Calculated properties

F₂Li₅PS₄ in Amm2 by HSE06 -> calculated lowest direct bandgap 3.55 eV, calculated band gap with SOC 3.32 eV
AlB₃N₄ in P4̄3m, uniaxially strained by -1% along [110] by r2SCAN -> elastic strain energy 1.494 meV atom⁻¹, uniaxial stress (tension positive) -6.459 GPa
NbPtSi(001) in Pnma, 7.4 Å thick by r2SCAN+rVV10 (remark: doubtful: it includes the strain energy of another functional's geometry) -> E_surf 2.6 J/m^2
AuInTi in F4̄3m by r2SCAN -> Pugh's ratio B/G 2.51, speed of sound (longitudinal) 4.34 km/s, transverse acoustic velocity 2.21 km/s, average acoustic velocity 2.48 km/s, θD 269 K, theoretical minimum κL 0.65 W/mK
barium hexafluoronickelate(IV) (BaNiF₆) in R3̄m by HSE06 -> ε∞ 2.76, optical refractive index 1.66, birefringence Δn 0.060, reflectivity below the band gap 0.062, αel 9.50 Å³ per formula unit
zircon-type hafnium silicate, vacancy-P pair (VO–PSi) by PBE0 -> ε(+/3+) − Ev 2.73 eV, ε(-/+) − Ev 6.15 eV, ε(3-/-) − Ev 6.28 eV
Au₂BaS₄Sn in I222 by AMSET without the carriers' screening of phonons (r2SCAN's bands fitted to HSE06's, with spin-orbit coupling) -> AMSET-calculated hole mobility μh at 600 K 9 cm²/(V s), maximum p-type power factor at 600 K from AMSET 2.9 μW/(cm K²), p-type Seebeck coefficient S (10¹⁹ cm⁻³, 600 K, AMSET) 327 μV K⁻¹, peak p-type ZT at 600 K with an assumed lattice thermal conductivity 0.15, second-best-axis μp at 600 K computed with AMSET 9 cm²/(V s), inverse hole lifetime due to polar phonons in the impurity-free crystal at 600 K 299.2 per ps
Na₂S (111)/PbTi₃O₇ (001) interface by r2SCAN+rVV10 with HSE06 band edges -> Ev(Na₂S) - Ev(PbTi₃O₇) 0.869 eV, Ec(Na₂S) - Ec(PbTi₃O₇) 1.17 eV
H₆N₂SrTe in C2/c by a fit to the RPA's screening (on r2SCAN's bands) -> screening wave vector 1.17 Å⁻¹
GeHg₂Se in Pmn2₁ by r2SCAN+rVV10 -> real part of the relative permittivity at 633 nm 8.1, imaginary part of the dielectric function at 633 nm 20
Pd₄Ru in I4/m by r2SCAN -> ρλ figure of merit along the worst transport axis 12.1 ×10⁻¹⁶ Ω m²
Pnma Cr3C(011) on Fm-3m Cu(100), fit 3 by r2SCAN+rVV10 -> W_sep 3.85 J/m^2, smallest cross-interface atomic separation 2.33 angstrom, work function difference (Cr₃C minus Cu) 0.269 eV
Au₈Ga₂Mn in P1̄ by r2SCAN -> Ga quadrupolar coupling constant CQ (absolute value) 10.8 MHz, Ga NQR frequency ν_NQR (highest line) 5.97 MHz
Br₃I₄Nb₃S in P3m1 by r2SCAN+rVV10 -> E_form -1.0 eV atom⁻¹
Br₈NaSbSr₂ in P2/m by r2SCAN with spin–orbit coupling -> magnitude of the valence-band spin splitting 0.00 meV, linear spin-splitting coefficient for holes 0.00 eV Å, spin-orbit-induced spin splitting in the conduction band 0.00 meV, spin-splitting strength α in the conduction band 0.00 eV Å
F₆HKPb in P1 by r2SCAN -> ⟨q_Bader⟩(K) 0.93 e, ⟨q_Bader⟩(Pb) 2.48 e, ⟨q_Bader⟩(H) 0.75 e, ⟨q_Bader⟩(F) -0.69 e
KO₂Sb in C2/c by r2SCAN -> ΔE_hull 0.0 meV atom⁻¹, crystal binding energy relative to isolated atoms 3.92 eV atom⁻¹, crystal density 4.25 g/cm^3, ΔEf with SOC -1.646 eV atom⁻¹
Al₁₆Ru₇Zr₆ in Fm3̄m by r2SCAN (remark: metallic, and in good metals electrons carry most of the heat) -> Pugh's ratio B/G 2.05, speed of sound (longitudinal) 6.57 km/s, transverse acoustic velocity 3.57 km/s, average acoustic velocity 3.98 km/s, θD 470 K, theoretical minimum κL 1.2 W/mK
hcp terbium by PBEsol -> C33 85.5 GPa, C44 21.9 GPa, C66 26.0 GPa; vs lab value: C33 = 74.4 GPa (single crystal), C44 = 21.75 GPa (α, close-packed hexagonal, single crystal, 300 K)
Ag₄Bi₃Cd₄Sb in I4mm by r2SCAN -> atomic volume 24 Å^3/atom
Bi₁₇O₃₄W₃ in P1 by r2SCAN+U -> modulus of rigidity (G) 28.4 GPa, elastic modulus 71.7 GPa, lateral contraction ratio ν 0.26, crystal density 8.83 g/cm^3, bulk modulus B 49.2 GPa, Ranganathan–Ostoja-Starzewski anisotropy index 0.47
NbO(AsO4) in Pna21 by r2SCAN -> number of electrons in occupied 4d states per Nb atom 2.5, occupied Nb 4d band centre relative to the VBM -3.57 eV, number of electrons in occupied 4s states per As atom 0.5, occupied As 4s band centre relative to the VBM -8.59 eV, number of electrons in occupied 4p states per As atom 1.1, occupied As 4p band centre relative to the VBM -4.69 eV
AgSeH in Ama2 by r2SCAN -> average electron effective mass 0.19 m₀
Mn5Ga6 in C2/m by r2SCAN -> K0 82 GPa